Simulation summary

Task: estimate the DFT-r2SCAN result for SnCuSc (space group F-43m).
Answer: volume of the unit cell (Z = 4) 237.8 Å³

Task: estimate the DFT-HSE06 result for Hg11SrCs12Sb12Se36 (space group Cm).
Answer: volume of the unit cell (144 atoms) 5063 Å³